PtNiO2(01-12) surface (R-3m) by PET-MAD, on structures that it relaxed and DFT didn't (remark: on (01−12), O next to Ni, H to O) → MLIP activation barrier Ea for H2O dissociation from the gas phase at MLIP-optimized geometries 0.30 eV, ΔE‡(H2O* dissociation, MLIP//MLIP) 0.77 eV, energy of the H2O dissociation transition state, optimised and evaluated with a machine-learned interatomic potential 0.30 eV, co-adsorption energy of neighbouring H2O fragments from a machine-learning interatomic potential at its own optimised geometries 0.29 eV